Computed values

Q: What does r2SCAN give for ordered Mg0.5Zn0.25Cd0.25Te [#82]?
A: The softest optical mode frequency at q = 0 (negative if unstable) is 49.40 cm-1, the average high-frequency dielectric constant is 6.121, the orientationally averaged refractive index in the long-wavelength limit is 2.474 and the optical birefringence (extraordinary minus ordinary) is 0.012.

Q: What does r2SCAN give for Sc5MgAg4 [#123]?
A: The plasma frequency is 4.46 eV, the Fermi velocity vF (rms) is 4.48 ×10⁵ m/s, the ρ·λ is 11.6 ×10⁻¹⁶ Ω m², the minimum plasma frequency is 4.00 eV, the largest principal value of ωp is 4.67 eV and the ρ × λ (best axis) is 10.8 ×10⁻¹⁶ Ω m².

Q: What does r2SCAN give for Cr3MnIr12 [#123]?
A: The logarithmic derivative of the magnetic moment with respect to volume is 2.04 and the bulk modulus (K) is 310 GPa.

Task: estimate the HSE06 result for the BaRh2Si9(010) surface [#15] (a half layer of Si termination above Ba, from the bulk band edges).
Answer: E_vac − E_VBM 4.89 eV

Q: What does r2SCAN give for LaRhH2 [#123]?
A: The reflectance trough wavelength is 400 nm and the dip reflectance is 37 %.

Q: What does HSE06 with spin–orbit coupling give for Ta4Ir5Sb5 [#82]?
A: The intrinsic σ/τ at 900 K is 0.00097 ×10¹⁸ per Ω m s.

Q: What does PBEsol give for ordered In0.8Ga0.2As0.2Sb0.8 [#160] (pressurized to 6 GPa)?
A: The softest optical mode frequency at q = 0 (negative if unstable) is 17.34 cm-1.

Task: estimate the r2SCAN result for the (001) surface of Mo3Ge [P4/nmm].
Answer: E_surf 1.21 J/m2

Task: estimate the r2SCAN result for MnCr2S4 [C2/m] (at 300 K).
Answer: ω at 50% κph accumulation 76 cm-1 and ω at 90% κph accumulation 183 cm-1

Task: estimate the r2SCAN+rVV10 result for PtSbI [#59].
Answer: bulk elastic modulus 31 GPa

Task: estimate the r2SCAN+rVV10 result for RbAuBr3 [#12].
Answer: mean onsite force constant of the rubidium atoms 16 N/m, mean onsite force constant of the gold atoms 164 N/m and mean onsite force constant of the bromine atoms 67 N/m

Task: estimate the r2SCAN result for La2SiO5 [#15].
Answer: dimensionless Fröhlich coupling strength for electrons 3.98, Eb (electron polaron) 211 meV, dimensionless Fröhlich hole–phonon coupling constant 8.39 and ⟨ħω_LO⟩ 50 meV